Calculated properties

PET-MAD-S 1.6 (machine-learned potential) gives monoclinic Mg2HgZnS4 in Pm a conventional cell volume of 181.3 Å³, a number of atoms in the cell of 8 and a volume per atom of 22.67 Å³.
PBE+D3(BJ) gives In2TeSe in R3m a cell volume V (hexagonal axes) of 387.2 Å³ and a number of atoms in the cell of 12.